DFT results

[r2SCAN meta-GGA] K1 Mo3 O9 Si2 (Ama2, no. 40) (remark: the magnetic order is undecided): net magnetic moment = 0.00 μB/formula unit
[r²SCAN+rVV10] BeZnAsI (Pna21): net magnetic moment per f.u. = 0.00 μ_B
[r²SCAN+rVV10] Ba2 H3 I1 O6 (P31m, no. 157): total spin moment per formula unit = 0.00 μB
[vdW-DF-cx] F6 Pb1 Rh1 (R-3, no. 148) (remark: another spin order may be lower): magnetic moment per formula unit = 0.89 μB
[r2SCAN meta-GGA] I4 Sn1 Sr4 (C2/m, no. 12): magnetic moment = 0.00 μB/formula unit
[r²SCAN+D4] TaO(AsO4) (Cc): total magnetic moment per formula unit = 0.00 μB
[r²SCANh] KSnN (P63mc): magnetic moment per formula unit = 0.00 μB
[r²SCAN+U] CuNi2CrO6 (P-1): net moment per formula unit = 0.00 μB